Computed values

[HSE06 hybrid DFT] CuGeAsTe in R3m: cell volume V (hexagonal axes) = 295.3 Å³, number of formula units Z = 3
[r2SCAN meta-GGA] BSbGaAl₂As₅ in R3m: cell volume V (hexagonal axes) = 684.3 Å³, number of formula units Z = 3
[r2SCAN meta-GGA] intermetallic TiTaNb₂ in F4̄3m: cell volume V (16 atoms) = 284.1 Å³, volume per atom = 17.76 Å³
[Stillinger-Weber (force field)] HgZn₃SeSTe₂ in Cm: cell volume V = 416.4 Å³, number of atoms in the cell = 16
[r2SCAN meta-GGA] diaspore (AlO(OH)) in Pnma: cell volume V (16 atoms) = 117.3 Å³
[rSCAN] tau-MnAl in P4/mmm: cell volume V (2 atoms) = 26.73 Å³, volume per atom = 13.36 Å³
[HSE12s] Na₂TlPSe₄ in I4̄2m: cell volume V (Z = 2) = 459.3 Å³, volume per atom = 28.71 Å³
[PET-OMat-S (machine-learned potential)] lanthanum manganese tin oxide La₂MnSnO₆ in C2/m: cell volume V = 279.0 Å³, number of formula units Z = 2
[PET-OMat-S (machine-learned potential)] Cs₂PbClI₅ in I4mm: cell volume V = 848.6 Å³, number of atoms in the cell = 18
[DFT-LDA] Ti2ZrCo3 in P4/mmm: cell volume V = 78.49 Å³, number of atoms in the cell = 6
[HSE06 hybrid DFT] niobium vanadium oxide NbV₇O₈ in Cmm2: cell volume V (Z = 2) = 321.0 Å³
[r²SCAN+rVV10] C₃₀H₂₂Cl₂CuN₂O₁₂ in P1̄: cell volume V (69 atoms) = 674.1 Å³, volume per atom = 9.770 Å³
[DFT-LDA] Pt2Al3 in P-3m1: cell volume V = 78.47 Å³, number of formula units Z = 1, volume per atom = 15.69 Å³
[DFT (PBEsol)] ZnNi2V2O8 in Cmce: cell volume V = 547.2 Å³, number of formula units Z = 4
[DFT (PBEsol)] Ti2C in Fd-3m: cell volume V = 624.7 Å³, number of formula units Z = 16, volume per atom = 13.01 Å³
[DFT (PBEsol)] α-Ga₂O₃: cell volume V (hexagonal axes) = 292.0 Å³, number of atoms in the cell = 30
[MACE-MPA-0 (machine-learned potential)] Rb₂Ag₈Te₃Se₃ in Pmm2: cell volume V (16 atoms) = 439.5 Å³
[r2SCAN meta-GGA] γ-CuBr: cell volume V (Z = 4) = 183.2 Å³, volume per atom = 22.90 Å³
[r2SCAN meta-GGA] D019 Zr₃Al: cell volume V (8 atoms) = 168.5 Å³, volume per atom = 21.07 Å³
[MACE-MPA-0 (machine-learned potential)] palladium telluride Pd₅Te in Cmmm: cell volume V = 196.4 Å³, number of formula units Z = 2
[r2SCAN meta-GGA] TiCu6Zn in C2/m: cell volume V = 196.2 Å³, number of atoms in the cell = 16, volume per atom = 12.26 Å³
[r²SCAN+rVV10] K₃Be₂P₂F in I4/mmm: cell volume V (16 atoms) = 313.8 Å³
[RPBE] yttrium fluoride YF₃ in P3̄m1: cell volume V = 61.21 Å³, number of formula units Z = 1
[MACE-MPA-0 (machine-learned potential)] zirconium titanium oxide ZrTiO₄ in P2₁: cell volume V (12 atoms) = 133.5 Å³
[r2SCAN meta-GGA] YSc₂PtAu₂In₃ in Amm2: cell volume V = 376.4 Å³, number of formula units Z = 2
[r2SCAN meta-GGA] intermetallic Sr₂Ca₇Mg₂ in C2/m: cell volume V (Z = 2) = 913.0 Å³, volume per atom = 41.50 Å³
[PET-MAD-S 1.6 (machine-learned potential)] tin silicide SnSi₂ in I4̄m2: cell volume V (12 atoms) = 296.5 Å³
[r2SCAN meta-GGA] scandium cobalt silicide Sc₂CoSi₂ in C2/m: cell volume V (20 atoms) = 320.8 Å³
[r2SCAN meta-GGA] intermetallic YPd₄AuHg in Cmmm: cell volume V (Z = 4) = 488.9 Å³
[r²SCAN+rVV10] BiCmBr₆ in P2₁/m: cell volume V = 471.4 Å³, number of atoms in the cell = 16
[HSE06 hybrid DFT] InScGaAl₂N₅ in Cm: cell volume V = 245.0 Å³, number of formula units Z = 2
[r2SCAN meta-GGA] Cs₂Mg₂PAs in P4mm: cell volume V = 180.9 Å³, number of formula units Z = 1